DFT results

| formula | symmetry | case | functional | remark | result |
|---|---|---|---|---|---|
| monoclinic RbBaPTe4 | P2_1/m | - | r²SCAN+rVV10 | - | average partial charge on rubidium by Bader partitioning 0.81 e; average partial charge on barium by Bader partitioning 1.42 e; average partial charge on phosphorus by Bader partitioning -0.21 e; average partial charge on tellurium by Bader partitioning -0.50 e |
| rhombohedral Ag2NiCr3Se8 | R-3m | - | r²SCAN | - | Ni–Se nearest-neighbor distance 2.46 Å; Cr–Se nearest-neighbor distance 2.51 Å; Ag–Se nearest-neighbor distance 2.54 Å |
| tetragonal CuAgAl2 | P4/mmm | - | r²SCAN | - | K0 109 GPa |
| hexagonal Eu3AlVS7 | P6_3 | - | r²SCAN | - | plasma frequency 0.44 eV; rms electron group velocity at EF 0.38 ×10⁵ m/s; ρ0λ product 111 ×10⁻¹⁶ Ω m²; smallest principal plasma frequency 0.40 eV; max. plasma freq. 0.52 eV; figure of merit ρλ along the optimal transport axis 87.7 ×10⁻¹⁶ Ω m² |
| MgTe | P4/m | - | r²SCAN+rVV10 | - | Mg–Te nearest-neighbor distance 2.76 Å |
| orthorhombic GaAl3N4 | Amm2 | - | PET-MAD-S 1.6 (machine-learned potential) | - | directionally averaged lattice thermal conductivity κL at 300 K 124.3 W m⁻¹ K⁻¹; Tr(κL)/3 at 300 K with zero isotopic mass variance 130.2 W m⁻¹ K⁻¹ |
| MnCu4In | P63mc | - | PBEsol | - | current-weighted MFP at 300 K 12 nm; net majority-spin polarisation of the electric current 67 % |
| Ba3Ga4O9 | P-1 | holes | HSE06+SOC | The holes are so heavy that they may hop rather than move in bands, which the calculation assumes | absolute Seebeck coefficient S(T = 300 K) at doping level N = 1e+18 cm⁻³ 727 μV/K; absolute Seebeck coefficient S(T = 300 K) at doping level N = 1e+19 cm⁻³ 528 μV/K; absolute Seebeck coefficient S(T = 300 K) at doping level N = 1e+20 cm⁻³ 330 μV/K; absolute Seebeck coefficient S(T = 300 K) at doping level N = 1e+21 cm⁻³ 137 μV/K |
| TlAg5Te4 | Immm | - | r²SCAN+rVV10 | - | reflectance (λ = 450 nm) 31 %; reflectance (λ = 550 nm) 27 %; reflectance (λ = 633 nm) 30 %; reflectance (λ = 650 nm) 30 % |
| triclinic Ag5Au4Al | P-1 | - | r²SCAN | - | Ag 4d partial density of states at the Fermi level per eV per Ag atom 0.045; Au 5d partial density of states at the Fermi level per eV per Au atom 0.078; Al 3p partial density of states at the Fermi level per eV per Al atom 0.49 |
| monoclinic KCu3Te2 | C2/m | - | r²SCAN | - | electronic dielectric constant 8.00; ionic dielectric constant 5.98; index of refraction 2.83; Δn 0.592; sub-bandgap reflectance 0.228; electronic contribution to the polarizability 23.6 Å³ per formula unit |
| tetragonal Sr2CaGaN3 | P4/mmm | applied [110]–[001] shear of +5.4% | SOGGA | - | lowest zone-center optical phonon frequency (negative if imaginary) 66.95 1/cm |
| trigonal Y2MgRh3 | P-3m1 | - | r²SCAN | - | imaginary dielectric function ε2 (interband only) at 3 eV 8.6; imaginary dielectric function ε2 (interband only) at 5 eV 9.3 |
| BaAgSb | I41md | - | r²SCAN+rVV10 | - | main component Vzz of the EFG tensor at Sb -16.5 ×10²¹ V/m²; Sb-site field-gradient asymmetry parameter 0.12; magnitude of CQ(Sb) 217 MHz; highest-frequency Sb NQR line 64.8 MHz |
| orthorhombic La2Rh3Bi5 | Cmc2_1 | - | r²SCAN+rVV10 | - | calculated Eg (with SOC) 0.00 eV |
| orthorhombic Fe2BiSbO8 | Immm | +1.6% [100] uniaxial strain | SevenNet-0 (machine-learned potential) | - | volume 12.1 Å3/atom |